| crystal | symmetry | theory | result |
|---|---|---|---|
| S3SeSnSr2 | Ama2 | r2SCAN+rVV10 | mean atoms-in-molecules (AIM) charge on Sr 1.55 e; mean atoms-in-molecules (AIM) charge on Sn 1.48 e; mean atoms-in-molecules (AIM) charge on Se -1.08 e; mean atoms-in-molecules (AIM) charge on S -1.17 e |
| AuC2Hf4Si | P-6m2 | r2SCAN | free-carrier plasma frequency 3.44 eV; square root of the mean-square Fermi velocity 4.08 ×10⁵ m/s; product of resistivity and mean free path 19.0 ×10⁻¹⁶ Ω m²; minimum plasma energy ħω_p 2.26 eV; maximum Drude plasma frequency 3.89 eV; product of bulk resistivity and mean free path (ρ0λ) along the optimal axis 15.4 ×10⁻¹⁶ Ω m² |
| Bi2InK3S6 | C2/m | r2SCAN+rVV10 | formation energy per atom -1.01 eV/atom |
| HfBr | R-3m | r2SCAN+D4 | atomic volume 24.6 Å^3/atom |